Computed values

HfTa₄W (C2/m, no. 12) was studied in DFT-r2SCAN, where its number of electrons in occupied 5d states per Hf atom equals 3.1, its centre of gravity of the occupied Hf 5d states with respect to the Fermi energy equals -1.73 eV, its number of electrons in occupied 5d states per Ta atom equals 4.0, its centre of gravity of the occupied Ta 5d states with respect to the Fermi energy equals -1.85 eV, its number of electrons in occupied 5d states per W atom equals 5.0 and its centre of gravity of the occupied W 5d states with respect to the Fermi energy equals -2.03 eV. Ac₂BaH₈ (Immm, no. 71) was studied in DFT-HSE06, where its calculated smallest direct gap equals 3.57 eV, its calculated Eg (with SOC) equals 2.52 eV and its calculated direct band gap with SOC equals 3.55 eV. MgRh₂Sc₂ (P4/mbm, no. 127) was studied in DFT-r2SCAN, where its σ_abs/V for a small spherical nanoparticle in water at λ = 400–700 nm equals 18 μm²/μm³ and its σ_abs/V for a small spherical nanoparticle in water at λ = 700–1350 nm equals 6.3 μm²/μm³. Ni₃V₂ (Cmcm, no. 63) was studied in DFT-r2SCAN, where its a-axis length equals 12.73 Å, its unit cell dimension b equals 4.384 Å, its c lattice constant equals 4.117 Å, its calculated density equals 8.032 g/cc, its nearest-neighbor distance averaged over all atoms equals 2.445 Å and its minimum distance between any two atoms equals 2.436 Å.